Simulation summary

compound	space group	method	result
InCa3As3	#62	r2SCAN+rVV10	unit cell volume 716.0 Å³; number of atoms in the cell 28; volume per atom 25.57 Å³
Mo4TaC	#139	r2SCAN	volume of the unit cell (Z = 6) 510.5 Å³
Ga2AuLa3	#123	PBEsol	cell volume 153.0 Å³; number of formula units Z 1
Hf2FePdSb2	I-42d	HSE06	unit cell volume 468.6 Å³; number of formula units Z 4
InFeSr2O5	#46	r2SCAN+U	unit cell volume (36 atoms) 511.2 Å³
Cu9NiPt2	#123	PW91	unit cell volume 149.4 Å³; number of atoms in the cell 12; volume per atom 12.45 Å³
TiBrCl	#129	PET-OMat-S (machine-learned potential)	unit-cell volume (Z = 2) 136.6 Å³
PaHgRbCl6	#163	r2SCAN+rVV10	unit cell volume (Z = 2) 650.9 Å³
Al2FeTa	#62	r2SCAN	unit-cell volume (Z = 12) 689.3 Å³
PtPd4Sc5	#123	r2SCAN	conventional cell volume 178.5 Å³; number of atoms in the cell 10; volume per atom 17.85 Å³
Sr2ZrSnO6	Pmm2	SevenNet-l3i5 (machine-learned potential)	volume of the conventional unit cell 143.8 Å³; number of atoms in the cell 10
Be3SO2	#36	vdW-DF3-opt2	unit-cell volume 215.8 Å³; number of atoms in the cell 24
In2Pd4SnSbBi2	#8	r2SCAN	cell volume (20 atoms) 453.4 Å³; volume per atom 22.67 Å³
Zn3CuO4	#8	PBEsol	conventional cell volume 187.7 Å³; number of atoms in the cell 16
CuSiP2	#122	r2SCAN	cell volume V (Z = 4) 283.0 Å³
SnBaS3	#12	rev-vdW-DF2	conventional cell volume 532.1 Å³; number of formula units Z 4; volume per atom 26.60 Å³
Ga3SiCP2N	#6	MACE-MPA-0 (machine-learned potential)	unit cell volume (Z = 1) 121.0 Å³
HoNbO3	Pca21	r2SCAN+U	unit-cell volume 251.8 Å³; number of formula units Z 4
Y2Pt4Al3Ge	P-4m2	r2SCAN	unit cell volume (Z = 1) 181.4 Å³
RbCsH2	#166	PBE+D3(BJ)	unit-cell volume (hexagonal axes) 348.9 Å³; number of formula units Z 3
Ba9MnSn8Ge9	R3m	r2SCAN	unit cell volume (hexagonal axes, 81 atoms) 2572 Å³; volume per atom 31.75 Å³
CaCl2-type ruthenium oxide	-	PBEsol	conventional cell volume (Z = 2) 61.66 Å³; volume per atom 10.28 Å³
L12 titanium trialuminide	-	PBE	unit cell volume 62.95 Å³; number of formula units Z 1; volume per atom 15.74 Å³
purple plague (AuAl2)	-	PBE	cell volume (12 atoms) 223.4 Å³
Sr4Mn3O10	Cmce	r2SCAN+U	cell volume V 856.1 Å³; number of formula units Z 4; volume per atom 12.59 Å³
ErHSe	#187	r2SCAN	unit-cell volume 47.97 Å³; number of formula units Z 1
V2TiScGe2	#99	r2SCAN	volume of the conventional unit cell (Z = 1) 95.94 Å³
Sc3Ga2N5	C2/m	PET-OMAD-S (machine-learned potential)	unit cell volume (20 atoms) 210.6 Å³; volume per atom 10.53 Å³
InWO3	Pm-3m	PBEsol	cell volume V (5 atoms) 62.16 Å³
Ni2IrCoTi4Si4	#6	PBE	volume of the conventional unit cell 162.8 Å³; number of formula units Z 1
Bi2BaS4	#166	r2SCAN+rVV10	unit cell volume (hexagonal axes) 583.3 Å³; number of formula units Z 3; volume per atom 27.78 Å³
YTaO4	P21/c	PBE	conventional cell volume (Z = 4) 305.9 Å³